Computed values

Task: estimate the r²SCAN with HSE06 band edges result for a Li dopant on a Zn site ($\mathrm{Li_{Zn}}$) in ordered Mg$_{0.25}$Zn$_{0.75}$S [P$\bar{4}$3m, no. 215] (under the most favorable growth conditions for the defect) (remark: further charges may be stable).
Answer: energy of defect formation with the Fermi level at the gap centre -0.01 eV

Q: What does r²SCAN+rVV10 with HSE06 band edges give for a vacancy on the Cl sublattice ($\mathrm{V_{Cl}}$) in C$_{8}$H$_{14}$ClGaN$_{6}$S$_{2}$ [P$\bar{1}$, no. 2] (equilibrated with the crystal's decomposition phases)?
A: The energy of defect formation with the Fermi level at the gap centre is 0.93 eV.

Q: What does r²SCAN+rVV10 with HSE06 band edges give for a Te dopant on a Sb site ($\mathrm{Te_{Sb}}$) in wurtzite aluminum antimonide (under the most favorable growth conditions for the defect)?
A: The energy of defect formation with the Fermi level at the gap centre is 0.54 eV.

Task: estimate the r²SCAN with HSE06 band edges result for a S dopant on an O site ($\mathrm{S_{O}}$) in calcium diselenite [Pbca, no. 61] (8c site (0.24, 0.13, 0.77), most favorable growth conditions for this defect) (remark: further charges may be stable).
Answer: energy of defect formation with the Fermi level at the gap centre 4.16 eV

Q: What does r²SCAN with HSE06 band edges give for H in an interstitial position ($\mathrm{H_{i}}$) in huntite-type neodymium gallium borate (under the most favorable growth conditions for the defect)?
A: The energy of defect formation with the Fermi level at the gap centre is 1.28 eV.

Q: What does r²SCAN with HSE06 band edges give for interstitial La in LaSeF [P63/mmc] (in the growth that favours it most) (remark: further charges may be stable)?
A: The energy of defect formation with the Fermi level at the gap centre is 2.25 eV.

Task: estimate the r²SCAN+rVV10 with HSE06 band edges result for a Rb self-interstitial ($\mathrm{Rb_{i}}$) in Rb1 S2 Sb1 [P$\bar{1}$, no. 2] (under the most favorable growth conditions for the defect) (remark: further charges may be stable).
Answer: energy of defect formation with the Fermi level at the gap centre 2.24 eV

Task: estimate the r²SCAN with HSE06 band edges result for a vacancy on the O sublattice ($\mathrm{V_{O}}$) in silver zinc phosphate [P2$_{1}$, no. 4] (2a site at x = 0.23, y = 0.17, z = 0.68, in equilibrium with the competing phases the host would decompose into) (remark: further charges may be stable).
Answer: energy of defect formation with the Fermi level at the gap centre 3.20 eV